Computed values

Calculations on orthorhombic Mg$_5$Al$_2$Sb$_6$ (Pbam) with HSE06 yield a calculated E$_g$ (with SOC) of 0.00 eV.
Calculations on monoclinic La$_8$Co$_3$Ir (Cm) with r2SCAN yield a calculated E$_g$ (with SOC) of 0.00 eV.
With r2SCAN, we obtain for Mg5Pt4Ag (P4/mmm) a calculated E$_g$ (with SOC) of 0.00 eV.
With HSE06, we obtain for LaSnOTe2 (P4/nmm) a calculated E$_g$ (with SOC) of 0.00 eV.
With r2SCAN, we obtain for orthorhombic Cu$_2$HgO$_3$ (Pmmn) a calculated E$_g$ (with SOC) of 0.00 eV.
With r2SCAN, we obtain for tetragonal Sr$_2$IrIn$_8$ (P4/mmm) a calculated E$_g$ (with SOC) of 0.00 eV.
With HSE06, we obtain for BaAuSnTe3 (P21/m) a calculated E$_g$ (with SOC) of 0.00 eV.
With r2SCAN+rVV10, we obtain for trigonal Hg$_2$ReF$_6$ (P$\bar{3}$1m) a calculated E$_g$ (with SOC) of 0.00 eV.
Calculations on orthorhombic LaAg$_2$Bi$_2$ (Cmcm) with r2SCAN+rVV10 yield a calculated E$_g$ (with SOC) of 0.00 eV.
With r2SCAN, we obtain for orthorhombic Sr$_2$Ir$_2$Cu (Immm) a calculated E$_g$ (with SOC) of 0.00 eV.
With r2SCAN, we obtain for hexagonal ordered Mg$_{0.75}$Hg$_{0.25}$ (P6$_3$/mmc) a calculated E$_g$ (with SOC) of 0.00 eV. Experiment gives it a band gap of 0 eV (hP8 (Na3As), a metal, no gap).
With r2SCAN+rVV10, we obtain for K4YNp3Se8 (R-3m) a calculated E$_g$ (with SOC) of 0.40 eV.
With r2SCAN, we obtain for cubic MgHfCu$_2$ (Fm$\bar{3}$m) a calculated E$_g$ (with SOC) of 0.00 eV.
Calculations on cubic Ag$_6$Cu$_6$Sb$_4$SeS$_{12}$ (I$\bar{4}$3m) with r2SCAN yield a calculated E$_g$ (with SOC) of 0.00 eV.
With HSE06, we obtain for monoclinic Sn$_3$Te$_2$Se (C2/c) a calculated E$_g$ (with SOC) of 0.00 eV.
With HSEsol, we obtain for monoclinic Ag$_{15}$Mg$_8$InGe$_8$Se$_{32}$ (P2) a calculated E$_g$ (with SOC) of 0.86 eV, a mass density of 5.16 g/cc and a formation energy with respect to competing phases of 33 meV per atom.